Computed values

At the r²SCAN level, LiEr3Ir2 in P-3m1 shows a unit-cell volume of 236.9 Å³, a number of atoms in the cell of 12 and a volume per atom of 19.74 Å³.
According to PBEsol, HfGeSn2O8 in I-4m2 has a unit-cell volume (24 atoms) of 292.9 Å³ and a volume per atom of 12.21 Å³.
According to r²SCAN+SOC, InAl2PAs2 in Immm has a unit-cell volume (12 atoms) of 228.2 Å³.
According to PBE, chalcopyrite-type ZnSnSb2 has a unit-cell volume of 523.0 Å³, a number of atoms in the cell of 16 and a volume per atom of 32.69 Å³.
According to r²SCAN+rVV10, IrPtSn4 in P4/mmm has a unit-cell volume (Z = 1) of 130.3 Å³ and a volume per atom of 21.72 Å³.
At the HSE06 level, ordered Y2Se0.5Te2.5 in C2/m shows a unit-cell volume (20 atoms) of 679.0 Å³.
At the PBE level, Sm2Co3C6 in Cmmm shows a unit-cell volume of 228.6 Å³ and a number of formula units Z of 2.
According to PBEsol, LiZrIrSi in F-43m has a unit-cell volume of 232.3 Å³ and a number of formula units Z of 4.
According to PBEsol, NbMo3CN3 in P3m1 has a unit-cell volume of 81.13 Å³ and a number of formula units Z of 1.
According to GFN1-xTB (tight binding), B3N2As in Imm2 has a unit-cell volume (12 atoms) of 98.51 Å³.
At the r²SCAN level, LuMn2C2 in P-3m1 shows a unit-cell volume (Z = 1) of 56.50 Å³ and a volume per atom of 11.30 Å³.
According to PET-OMat-S (machine-learned potential), Li2WS3 in R-3c has a unit-cell volume (hexagonal axes) of 552.0 Å³, a number of formula units Z of 6 and a volume per atom of 15.33 Å³.
At the r²SCAN level, WMoF6 in P2_1/c shows a unit-cell volume of 226.4 Å³ and a number of formula units Z of 2.
At the rigid-ion Morse (force field) level, ZnTiO3 in R-3 shows a unit-cell volume (hexagonal axes) of 627.0 Å³ and a number of formula units Z of 12.
At the PBE level, fluorite-type PtGa2 in Fm-3m shows a unit-cell volume of 217.0 Å³, a number of atoms in the cell of 12 and a volume per atom of 18.09 Å³.
According to BLYP, In in Im-3m has a unit-cell volume of 63.94 Å³ and a number of atoms in the cell of 2.
At the PBEsol level, MnTiCu in P4/nmm shows a unit-cell volume (Z = 2) of 76.59 Å³.
At the AM05 level, FeGa2Al6 in P-62m shows a unit-cell volume of 137.7 Å³ and a number of formula units Z of 1.
At the r²SCAN+D3(BJ) level, Ba2Ag2ZnO2Se2 in I4/mmm shows a unit-cell volume (18 atoms) of 354.8 Å³ and a volume per atom of 19.71 Å³.
According to PBE, CrMo7N8 in P3m1 has a unit-cell volume of 158.8 Å³ and a number of formula units Z of 1.
At the r²SCAN level, ordered K1.5Na0.5RuO4 in C2/c shows a unit-cell volume of 924.0 Å³ and a number of atoms in the cell of 56.
According to r²SCAN, Sr4Al7Si16 in P-43n has a unit-cell volume of 1176 Å³ and a number of atoms in the cell of 54.
At the r²SCAN+rVV10 level, Cu2MgSiTe3S in Cm shows a unit-cell volume (Z = 2) of 397.6 Å³.
According to r²SCAN+D3(BJ), BaPdCl4 in Pbcn has a unit-cell volume (24 atoms) of 641.7 Å³.